| compound | symmetry | case | theory | DOS within ~0.2 eV of E<sub>F</sub> [states/eV per atom] |
|---|---|---|---|---|
| orthorhombic AgCu<sub>2</sub>Sr<sub>2</sub> | Immm, No. 71 | - | BEEF-vdW | 0.556 |
| orthorhombic Mn<sub>2</sub>TaTi<sub>4</sub>V<sub>3</sub> | Amm2, No. 38 | under uniaxial strain of +2% in the [100] direction | HSE03+SOC | 0.899 |